DFT results

1. cubic Co₅PtS₈ (F-43m): HSE06 theoretical VBM–CBM gap 0.0 eV
2. monoclinic Co₂VO₃(PO₄) (Cm): HSE06 theoretical VBM–CBM gap 3.1 eV
3. monoclinic In₂Ga₂Se₃Te (Pm), two-dimensional (2D) nanosheet, N = 3 layers: r²SCAN+D3(BJ)-ATM theoretical VBM–CBM gap 1.0 eV
4. C14H16Cl2PtS2 (P-1): r²SCAN+rVV10 theoretical VBM–CBM gap 2.8 eV
5. tetragonal V₂In (I4/mmm), +3% [001] uniaxial strain, lateral dimensions fixed: vdW-DF-cx theoretical VBM–CBM gap 0.0 eV
6. (10-10)-oriented trigonal Sc₃RuPt₂ surface (P-3m1), t_film = 3.9 Å: r²SCAN+SOC theoretical VBM–CBM gap 0.0 eV
7. Cd4MgTe5 (I-4m2): PBEsol theoretical VBM–CBM gap 0.9 eV
8. rhombohedral KCd(NO₂)₃ (R3): HSE06 theoretical VBM–CBM gap 4.1 eV
9. rhombohedral KLi₆SbO₆ (R-3m): HSE06 theoretical VBM–CBM gap 5.2 eV
10. triclinic Sn₄WO₁₁ (P-1): HSE06 theoretical VBM–CBM gap 3.6 eV
11. La6AgAl5 (Cmmm): r2SCAN theoretical VBM–CBM gap 0.0 eV
12. orthorhombic MoI₂ (Cmce): optB88-vdW theoretical VBM–CBM gap 1.6 eV
13. Sr2CaOsO6 (P21/c): HSE06 theoretical VBM–CBM gap 1.4 eV
14. trigonal RaB₁₂H₁₂ (P31c): HSE06 theoretical VBM–CBM gap 6.8 eV
15. trigonal YAlTeO₆ (P-31c): HSE06 theoretical VBM–CBM gap 5.6 eV
16. monoclinic CoBr₃ (C2/m), in the unit cell of RhBr₃: HSE06 theoretical VBM–CBM gap 2.4 eV